DFT results

PBEsol predicts that Cs6Cu2SO (P-3m1) has a unit cell volume of 455.8 Å³, a number of formula units Z of 1 and a volume per atom of 45.58 Å³. r2SCAN gives Ag2ZnSiSe4 (I-4) a unit cell volume of 385.9 Å³ and a number of formula units Z of 2. r2SCAN+U predicts that cubic strontium nickel tantalum oxide (Sr2NiTaO6) (Fm-3m, cubic) has a volume of the unit cell of 484.4 Å³, a number of atoms in the cell of 40 and a volume per atom of 12.11 Å³. LDA predicts that vacancy-ordered double perovskite Cs2WCl6 (Fm-3m) has a volume of the unit cell of 908.7 Å³ and a number of formula units Z of 4.